Simulation summary

formula; space group; theory; result
K4Te3; R-3m, #166; a learned potential, harmonic, at constant volume, on a structure that the potential relaxed and DFT didn't; harmonic heat capacity at 298 K by a learned potential 171.5 J/(mol K)
BaAuAs; P63/mmc; PET-OMAD-S (machine-learned potential); "lowest optical phonon at the zone centre (negative if imaginary) 50.31 cm⁻¹; mean linear thermal expansion coefficient at 300 K 15.54 10⁻⁶/K; thermal expansion coefficient across the c axis at 300 K 10.37 10⁻⁶/K; thermal expansion coefficient along the c axis at 300 K 25.88 10⁻⁶/K; mean Grüneisen parameter at 300 K 1.665; heat capacity at constant pressure at 300 K 74.97 J/(mol K)"
SrGaSiH; P3m1, #156; PET-OMAD-S (machine-learned potential); "mean linear thermal expansion coefficient at 300 K 18.08 10⁻⁶/K; mean Grüneisen parameter at 300 K 1.508; heat capacity at constant pressure at 300 K 77.32 J/(mol K); entropy at 298.15 K 103.80 J/(mol K)"
NaTlO2; R-3m, #166; PET-OMAD-S (machine-learned potential); entropy at 298.15 K 109.48 J/(mol K)
NaScS2; R-3m, #166; r2SCAN, harmonic, at constant volume; harmonic heat capacity at 298 K by r2SCAN 90.8 J/(mol K)
SrCd2P2; C2/m, #12; PET-OMAD-S (machine-learned potential); "mean linear thermal expansion coefficient at 300 K 12.57 10⁻⁶/K; mean Grüneisen parameter at 300 K 1.327; heat capacity at constant pressure at 300 K 119.50 J/(mol K); entropy at 298.15 K 183.35 J/(mol K)"
LaYRu4Si4; Cmmm, #65; PET-OMAD-S (machine-learned potential); "mean linear thermal expansion coefficient at 300 K 6.027 10⁻⁶/K; mean Grüneisen parameter at 300 K 1.122; heat capacity at constant pressure at 300 K 223.1 J/(mol K); entropy at 298.15 K 272.6 J/(mol K)"
Ti2TaGe; P4/mmm, #123; a learned potential, harmonic, on a structure that the potential relaxed and DFT didn't; "ratio of the lowest phonon gap's upper edge to its lower (1 if there is no gap) by a learned potential 1.14; zero-point energy by a learned potential 35.2 meV per atom; vibrational entropy at 298 K by a learned potential 120.4 J/(mol K)"